Simulation summary

We ran DFT-HSE06 on the Al-Co-Ni compound AlCo₂Ni in P4/mmm, tetragonal (remark: doubtful: it relaxed to a cell whose proportions differ from the given one's by over 8%; other calculations of this phase find no net moment) and found that its total magnetic moment is 3.40 μB/formula unit.
When RbKO₂H₂ in I4/m, tetragonal is calculated with r2SCAN+rVV10, the total magnetic moment is 0.00 μB/formula unit.
We ran DFT-r2SCAN on Zr2MnPt9 in P4/mmm (remark: another spin order may be lower) and found that its total magnetic moment is 4.89 μB/formula unit.
When iron platinum fluoride (FePtF₆) in R-3, rhombohedral is calculated with SCAN, the total magnetic moment is 4.0 μB/formula unit.
We ran DFT-r2SCAN on YLuO₂Te in P-3m1, trigonal and found that its total magnetic moment is 0.00 μB/formula unit.
We ran r2SCAN+U on U₂RbO₅F in P4/mmm, tetragonal and found that its total magnetic moment is 0.00 μB/formula unit.
We ran r2SCAN+rVV10 on Ga₄Co₂Mg₂CaSr in P4/mmm, tetragonal (remark: another spin order may be lower) and found that its total magnetic moment is 2.18 μB/formula unit.
We ran DFT-r2SCAN on sodium lithium arsenide (Na₃Li₃As₂) in P2₁/m, monoclinic and found that its total magnetic moment is 0.00 μB/formula unit.
We ran DFT-r2SCAN on potassium technetium copper hydride (KTcCuH₉) in Amm2, orthorhombic and found that its total magnetic moment is 0.00 μB/formula unit.
We ran r2SCAN+rVV10 on silver cadmium chloride (AgCdCl₄) in P2₁/c, monoclinic and found that its total magnetic moment is 0.00 μB/formula unit.
When magnesium vanadium boride (MgVB₁₄) in Imma, orthorhombic is calculated with DFT-r2SCAN, the total magnetic moment is 0.00 μB/formula unit.
We ran DFT-r2SCAN on AgY₄Si₃As₂ in R-3m, rhombohedral and found that its total magnetic moment is 0.00 μB/formula unit.
We ran DFT-PBEsol on molybdenum cobalt silicide (MoCo₅Si₄) in P4/mmm, tetragonal (remark: another spin order may be lower) and found that its total magnetic moment is 2.27 μB/formula unit.
We ran DFT-r2SCAN on Ni6PtPd in Cm (remark: another spin order may be lower) and found that its total magnetic moment is 5.57 μB/formula unit.
We ran DFT-r2SCAN on tantalum vanadium oxide (Ta₂VO₄) in Pnnm, orthorhombic and found that its total magnetic moment is 0.00 μB/formula unit.
When 27R-SiC in R3m is calculated with DFT-HSE06, the total magnetic moment is 0.00 μB/formula unit.
When potassium silver fluoride (K₃AgF₇) in Cm, monoclinic is calculated with DFT-r2SCAN, the total magnetic moment is 1.00 μB/formula unit.
We ran DFT-r2SCAN on the Sc-Fe-Rh-Al compound ScFeRh₄Al₂ in P4/mmm, tetragonal and found that its total magnetic moment is 0.00 μB/formula unit.
We ran DFT-HSE06 on strontium nickel oxide (SrNi₃O₄) in P4/mmm, tetragonal and found that its total magnetic moment is 0.00 μB/formula unit.
When cerium iridium silicide (CeIr₅Si₂) in Immm, orthorhombic is calculated with DFT-r2SCAN, the total magnetic moment is 0.33 μB/formula unit.
We ran r2SCAN+U on Mn₃VP₆O₂₄ in R3, rhombohedral and found that its total magnetic moment is 2.00 μB/formula unit.
We ran r2SCAN+rVV10 on CsRh2Sb2 in I4/mmm and found that its total magnetic moment is 0.00 μB/formula unit.
We ran DFT-PBEsol on lithium copper chromium telluride (Li₂Cu₂CrTe₄) in C2/m, monoclinic (remark: another spin order may be lower) and found that its total magnetic moment is 2.75 μB/formula unit.
We ran DFT-r2SCAN on strontium calcium silicide (Sr₄CaSi₂) in Pnma, orthorhombic (remark: the magnetic order is undecided) and found that its total magnetic moment is 0.71 μB/formula unit.
We ran DFT-r2SCAN on potassium titanium bismuth telluride (KTi₃Bi₃Te) in R-3m, rhombohedral and found that its total magnetic moment is 0.00 μB/formula unit.
We ran r2SCAN+rVV10 on bismuth mercury oxide (BiHgO₃) in R3, rhombohedral and found that its total magnetic moment is 0.00 μB/formula unit.
When manganese titanium oxide (MnTi₃O₈) in C2/m, monoclinic is calculated with r2SCAN+U (remark: the magnetic order is undecided), the total magnetic moment is 3.0 μB/formula unit.
When strontium copper phosphide (Sr₂Cu₆P₅) in I4/mmm, tetragonal is calculated with DFT-PBEsol, the total magnetic moment is 0.00 μB/formula unit.
We ran DFT-PBE on the Pd-Tl compound PdTl₂ in I4/mcm, tetragonal and found that its total magnetic moment is 0.00 μB/formula unit.
When potassium chromium silver phosphide (K₄CrAgP₂) in Pmma, orthorhombic is calculated with r2SCAN+rVV10, the total magnetic moment is 0.00 μB/formula unit.
We ran r2SCAN+rVV10 on CH3NH3SnCl3 in Pm and found that its total magnetic moment is 0.00 μB/formula unit.
When calcium niobium oxide (CaNb₂O₄) in Pbcm, orthorhombic is calculated with DFT-r2SCAN, the total magnetic moment is 0.00 μB/formula unit.